Formula & Symmetry & Method & Result \\
\hline
Zn3CdSSeTe2 & Amm2 & SevenNet-l3i5 (machine-learned potential) & conventional cell volume 434.9 Å³; number of formula units Z 2 \\
Zr$_{2}$WHfSi$_{4}$ & Pm, #6 & DFT (LDA) & volume of the conventional unit cell (Z = 1) 127.6 Å³; volume per atom 15.94 Å³ \\
KBe$_{2}$(BO$_{3}$)F$_{2}$ & R32, #155 & r²SCAN+rVV10 & unit cell volume (hexagonal axes, Z = 3) 302.4 Å³ \\
MgCuPI & P4/mmm & DFT-PBE & unit cell volume (Z = 1) 84.11 Å³ \\
Nb$_{7}$B$_{2}$ & I4/mmm, #139 & DFT-r2SCAN & unit-cell volume 279.0 Å³; number of atoms in the cell 18; volume per atom 15.50 Å³ \\
Nb$_{4}$Ir$_{5}$ & I4/mmm, #139 & DFT-PBEsol & unit cell volume 280.2 Å³; number of atoms in the cell 18; volume per atom 15.56 Å³ \\
MnRuSn$_{4}$ & I422, #97 & DFT-r2SCAN & unit cell volume 240.5 Å³; number of atoms in the cell 12 \\
KNi$_{4}$O$_{8}$ & R-3m, #166 & DFT-r2SCAN & conventional cell volume (hexagonal axes) 529.6 Å³; number of atoms in the cell 39; volume per atom 13.58 Å³ \\
CdMg$_{5}$O$_{6}$ & Cm, #8 & DFT-r2SCAN & unit cell volume 299.9 Å³; number of atoms in the cell 24; volume per atom 12.50 Å³ \\
V$_{9}$Te$_{7}$Se & P1, #1 & MACE-MPA-0 (machine-learned potential) & cell volume V 351.9 Å³; number of atoms in the cell 17; volume per atom 20.70 Å³ \\
SrZnBiH & P3m1, #156 & optPBE-vdW & unit-cell volume (Z = 1) 92.78 Å³ \\
GaAl$_{5}$N$_{5}$Sb & R3, #146 & DFT-PBEsol & unit cell volume (hexagonal axes) 461.4 Å³; number of atoms in the cell 36 \\
Cr3TaCN3 & P3m1 & DFT-r2SCAN & cell volume (Z = 1) 70.96 Å³; volume per atom 8.870 Å³ \\
Zr$_{3}$Ti$_{3}$B$_{2}$S$_{4}$ & P-6m2, #187 & DFT-r2SCAN & unit cell volume 185.3 Å³; number of formula units Z 1; volume per atom 15.44 Å³ \\
Ta$_{2}$NbPt & Fm-3m, #225 & DFT-PBEsol & unit cell volume 267.7 Å³; number of atoms in the cell 16 \\
Sn$_{3}$PoS$_{8}$ & R-3m, #166 & r²SCAN+rVV10 & unit cell volume (hexagonal axes, 36 atoms) 870.8 Å³ \\
MgTiIrGa & F-43m & DFT-r2SCAN & cell volume V (16 atoms) 238.6 Å³; volume per atom 14.91 Å³ \\
GeSi$_{5}$C$_{6}$ & P3m1, #156 & DFT-PBEsol & unit cell volume (12 atoms) 127.2 Å³ \\
AlNbN$_{2}$Br$_{2}$ & Pm, #6 & PBE+D3(BJ) & unit cell volume 103.6 Å³; number of atoms in the cell 6 \\
Pt$_{2}$PdIn$_{4}$ & R-3m, #166 & r²SCAN+rVV10 & volume of the conventional unit cell (hexagonal axes, Z = 3) 436.9 Å³ \\
Tl2NiMn2O6 & R-3 & r²SCAN+rVV10 & cell volume (hexagonal axes) 481.1 Å³; number of formula units Z 3; volume per atom 14.58 Å³ \\
TlInSe & C2/m, #12 & DFT-r2SCAN & cell volume (Z = 4) 365.5 Å³ \\
Ta$_{3}$GaC$_{2}$ & P6$_{3}$/mmc, #194 & PET-OMAD-S (machine-learned potential) & conventional cell volume (12 atoms) 155.7 Å³; volume per atom 12.98 Å³ \\
ZrIrSn & P-62c, #190 & HSE06+D3 & conventional cell volume (18 atoms) 328.0 Å³ \\
CrMn & Pm-3m, #221 & r²SCAN+rVV10 & unit-cell volume (Z = 1) 27.68 Å³ \\
TiRh7 & Fm-3m & SevenNet-l3i5 (machine-learned potential) & unit cell volume 457.1 Å³; number of atoms in the cell 32 \\
Rb$_{3}$I$_{2}$Cl & Cmcm, #63 & r²SCAN+rVV10 & cell volume 1052 Å³; number of formula units Z 4 \\
Mg4HgSTe4 & R3m & DFT-PBEsol & conventional cell volume (hexagonal axes) 938.2 Å³; number of atoms in the cell 30 \\
Pt$_{4}$CoZn$_{3}$ & Fmmm, #69 & DFT-r2SCAN & cell volume V 449.1 Å³; number of atoms in the cell 32 \\
Pa$_{2}$Au$_{2}$In & P4/mbm, #127 & DFT-r2SCAN & cell volume (10 atoms) 242.7 Å³; volume per atom 24.27 Å³ \\
awaruite (Ni$_{3}$Fe) & - & EAM (force field) & unit cell volume (Z = 1) 44.40 Å³; volume per atom 11.10 Å³ \\
NaCuS & P6$_{3}$/mmc, #194 & vdW-DF-cx & unit cell volume 107.0 Å³; number of formula units Z 2 \\